When Pd4Au4Bi (I4/mmm, no. 139) is calculated with r2SCAN, the ΔEf is -0.12 eV/atom.
We ran r2SCAN+U on CuMg2O3 (Immm, no. 71) and found that its ΔEf is -2.24 eV/atom.
We ran r2SCAN+U on NaCrF4 (P2_1/c, no. 14) and found that its calculated smallest direct band-gap energy Eg,dir is 3.59 eV.
When CuC2N3 (Pnma, no. 62) (ε_biax = +2% in the (001) plane) is calculated with PBEsol, the volume per atom is 14.3 A^3/atom.
When ScTiN2 (R-3m) is calculated with r2SCAN, the polarised reflectance contrast ΔR at 633 nm is 7 points and the a* minus b* in the CIE L*a*b* colour space is 3.8.
When CuMoTe2S6 (P1, no. 1) is calculated with r2SCAN+rVV10, the ΔEf is -0.31 eV/atom.
We ran r2SCAN on Au2HfAl (Fm-3m, no. 225) and found that its ΔEf is -0.52 eV/atom.
We ran r2SCAN with HSE06 band edges on a S_i center in perovskite SrHfS3 (in the growth limit that most favours this defect) (remark: further charges may be stable) and found that its formation energy ΔEf with the Fermi level at the center of the bandgap is 1.25 eV.
When NaCl-type ScSe is calculated with r2SCAN+rVV10, the total magnetic moment per atom is 0.00 μB per atom.
We ran r2SCAN + SOC on PbCl2-type ThS2 and found that its valence-band ΔSO is 0.38 eV, its spin-splitting energy ΔE (VB) is 0.00 meV, its valence-band spin-splitting coefficient α is 0.00 eV Å, its SOC-induced conduction-band spin splitting is 0.00 meV and its linear spin-splitting coefficient of the conduction band is 0.00 eV Å.
We ran r2SCAN on LaNb4O6 (P4/mmm, no. 123) and found that its bulk modulus K is 217 GPa.
We ran r2SCAN on Pd2GaAl8 (C2/m, no. 12) and found that its CIELAB lightness L* is 87, its CIELAB a* is 0.00, its yellowness (b*) is -2 and its C* (CIELAB color) is 3.
We ran r2SCAN+rVV10 on Cs3Sc3NpSe8 (R-3m) and found that its ΔE_hull is 2 meV/atom, its cohesive energy is 4.60 eV/atom, its D_calc is 5.02 g/cm^3 and its formation energy per atom including spin-orbit coupling is -1.832 eV/atom.
When P4O8 (C2/c, no. 15) is calculated with r2SCAN+rVV10, the me* along c is 0.71 m0, the effective mass of electrons normal to the (100) plane is 6.0 m0 and the electron mass parallel to the b-axis is 10 m0.
We ran r2SCAN on VPd6In (P4/mmm, no. 123) and found that its elastic tensor component C11 is 221 GPa, its elastic tensor component C12 is 151 GPa, its elastic tensor component C13 is 146 GPa, its elastic tensor component C33 is 212 GPa, its elastic tensor component C44 is 86.2 GPa and its elastic tensor component C66 is 95.2 GPa.
We ran PBEsol on Sr2ZnO2ClBr (I4mm, no. 107) and found that its min. optical phonon freq. at Γ (imag. as negative) is 79.91 1/cm, its direction-averaged optical dielectric constant is 4.019, its mean long-wavelength refractive index is 2.005 and its extraordinary minus ordinary refractive index is 0.002.
When the (001) surface of Rh4Zn2AlSn (P4/mmm, no. 123) (top layer a half-occupied layer of ZnSn, then 2 Rh) is calculated with r2SCAN, the perpendicular relaxation of the outermost zinc atoms away from the slab's central plane is -0.26 angstrom and the perpendicular relaxation of the outermost tin atoms away from the slab's central plane is -0.10 angstrom.
When Ni(001) on La2SiO5(−101) (X1 oxyorthosilicate structure) is calculated with r2SCAN+rVV10, the metal–substrate distance is 1.63 angstrom.
We ran r2SCAN on HfSi5C4Ge2 (P3m1, no. 156) and found that its min. optical phonon freq. at Γ (imag. as negative) is 29.31 1/cm.
We ran optPBE-vdW on a Si_S center (4-fold site) in Bi2OS2 (Cmme, no. 67) (1 of 12 replaced) (remark: doubtful: the moment doesn't fit the electron count, so bands are partly filled on this k-mesh) and found that its net magnetic moment of the simulation cell (spin only) is 1.376 μB and its largest local spin magnetic moment μ_spin is 0.249 μB.
When L12 HfIr3 (100) grown on monoclinic Co2Al9 (001) is calculated with r2SCAN+rVV10, the separation work is 6.65 J m⁻², the shortest distance across the interface is 2.48 angstrom and the junction contact potential is 0.99 eV.
We ran rVV10 on TaVMoS6 (P3m1, no. 156) and found that its D_calc is 5.126 g/cm^3, its mean distance to the closest neighbouring atom is 2.441 angstrom, its unit-cell parameter a is 3.271 angstrom, its unit-cell parameter c is 18.18 angstrom and its mean distance between the vanadium site and the 6 closest atoms is 2.398 angstrom.
We ran r2SCAN on NaZn2(HPO4)(PO4) (P-1, no. 2) and found that its elastic tensor component C44 is 23.5 GPa, its elastic tensor component C55 is 23.5 GPa, its elastic tensor component C66 is 18.8 GPa, its elastic tensor component C14 is 4.8 GPa, its elastic tensor component C15 is -1.7 GPa and its elastic tensor component C16 is 1.5 GPa.
We ran HSE06 + SOC on free holes in CaBiO3 (R3, no. 146) (remark: The holes are so heavy that they may hop rather than move in bands, which the calculation assumes) and found that its Seebeck coefficient (1e+18 cm⁻³ doping, 300 K) is 783 uV/K, its Seebeck coefficient (1e+19 cm⁻³ doping, 300 K) is 585 uV/K, its Seebeck coefficient (1e+20 cm⁻³ doping, 300 K) is 387 uV/K and its Seebeck coefficient (1e+21 cm⁻³ doping, 300 K) is 191 uV/K.